First-principles data

[r2SCAN meta-GGA] trigonal ordered Hf₀.₂₅Zr₀.₇₅Al₂ [P3m1]: ε2 at 3 eV excluding the intraband (Drude) term = 20, ε2 at 5 eV excluding the intraband (Drude) term = 11
[r2SCAN meta-GGA] rhombohedral SrNi₂In [R3̄m]: ε2 at 3 eV excluding the intraband (Drude) term = 6.8, ε2 at 5 eV excluding the intraband (Drude) term = 3.2